Computed values

[r2SCAN meta-GGA] AgInS2 in Pna21: hole polaron binding energy (Fröhlich model) = 33 meV, electron polaron binding energy (Fröhlich model) = 13 meV
[r2SCAN meta-GGA] CdTe in P6422: hole polaron binding energy (Fröhlich model) = 11 meV, electron polaron binding energy (Fröhlich model) = 5 meV
[r2SCAN meta-GGA] SnGe3O8 in Immm: hole polaron binding energy (Fröhlich model) = 213 meV, electron polaron binding energy (Fröhlich model) = 90 meV
[r2SCAN meta-GGA] SiN2 in Pa-3: hole polaron binding energy (Fröhlich model) = 117 meV, electron polaron binding energy (Fröhlich model) = 103 meV
[r2SCAN meta-GGA] monoclinic zinc metasilicate pyroxene: hole polaron binding energy (Fröhlich model) = 359 meV, electron polaron binding energy (Fröhlich model) = 133 meV